Compound	Space group	Theory	Result
Mg2Ni3O8	R-3m	r²SCAN+U	volume of the unit cell (hexagonal axes, Z = 3) 403.6 Å³; volume per atom 10.35 Å³
BiAu5Mn	No. 123	r2SCAN	volume of the unit cell 141.1 Å³; number of formula units Z 1; volume per atom 20.16 Å³
LaFeSi	P4/nmm	SevenNet-0 (machine-learned potential)	volume of the unit cell 120.4 Å³; number of formula units Z 2
Ag5InAsO6	P312	PBEsol	volume of the unit cell (Z = 1) 171.2 Å³
Pt12CuNi2	I4/m	PBEsol	volume of the unit cell 427.3 Å³; number of formula units Z 2
Sr3GeO5	No. 215	r2SCAN	volume of the unit cell (Z = 1) 150.0 Å³
Ho5NiAg3	P63/mcm	PBE	volume of the unit cell 437.4 Å³; number of formula units Z 2; volume per atom 24.30 Å³
Cs2SrMgSb2	Ibam	r²SCAN+rVV10	volume of the unit cell (24 atoms) 991.7 Å³
CoTa	No. 51	PET-OMat-S (machine-learned potential)	volume of the unit cell (Z = 2) 56.78 Å³
TiCaSiO5	No. 15	RPBE	volume of the unit cell 391.4 Å³; number of atoms in the cell 32; volume per atom 12.23 Å³
Ni3Cu2Al5	No. 12	EAM (force field)	volume of the unit cell (Z = 2) 300.1 Å³; volume per atom 15.00 Å³
ZrZn2Te4	No. 166	r2SCAN	volume of the unit cell (hexagonal axes) 662.6 Å³; number of formula units Z 3
Cu3KSe2	No. 164	PET-OMAD-S (machine-learned potential)	volume of the unit cell (Z = 1) 148.8 Å³
Ga2B4As3Sb3	No. 156	r2SCAN	volume of the unit cell 227.1 Å³; number of formula units Z 1
AlPtTa	No. 216	r2SCAN	volume of the unit cell (12 atoms) 219.8 Å³
TbBi3S6	P21/m	r²SCAN+rVV10	volume of the unit cell 501.2 Å³; number of atoms in the cell 20
Sn6S2SeTe3	C2/m	PBEsol	volume of the unit cell (Z = 2) 661.8 Å³
V3SbO9	No. 9	r2SCAN	volume of the unit cell 875.7 Å³; number of formula units Z 4
PtPd2Ti3Ge2Si	No. 38	r2SCAN	volume of the unit cell 274.9 Å³; number of atoms in the cell 18
Sn7Si	P-43m	GFN1-xTB (tight binding)	volume of the unit cell 259.7 Å³; number of formula units Z 1
Y3CsTe4	No. 166	r²SCAN+rVV10	volume of the unit cell (hexagonal axes) 816.5 Å³; number of formula units Z 3
orthorhombic perovskite CrScO3	-	r²SCAN+U+rVV10	volume of the unit cell (Z = 4) 197.8 Å³
PtTa5	No. 12	PET-OMAD-S (machine-learned potential)	volume of the unit cell 206.0 Å³; number of formula units Z 2; volume per atom 17.17 Å³
ZrHf12N7	No. 148	r2SCAN	volume of the unit cell (hexagonal axes, 60 atoms) 907.8 Å³
Zr3N2Cl2	P63/mmc	r2SCAN	volume of the unit cell (Z = 2) 239.5 Å³
Nb3S	No. 223	HSE06	volume of the unit cell (8 atoms) 126.7 Å³
AlTi2Mo	No. 225	PET-OMat-S (machine-learned potential)	volume of the unit cell (Z = 4) 256.4 Å³; volume per atom 16.02 Å³
MgGeB2O6	No. 148	HSE06	volume of the unit cell (hexagonal axes, Z = 3) 261.0 Å³; volume per atom 8.700 Å³
PdCaF6	No. 225	r2SCAN	volume of the unit cell (32 atoms) 568.3 Å³
Zr19TiSnSb12N3	Cm	r2SCAN	volume of the unit cell 1488 Å³; number of atoms in the cell 72
beta-NaN3	-	r2SCAN	volume of the unit cell (hexagonal axes) 170.2 Å³; number of atoms in the cell 12
ZrTi2Mg	No. 99	LAK	volume of the unit cell 82.84 Å³; number of atoms in the cell 4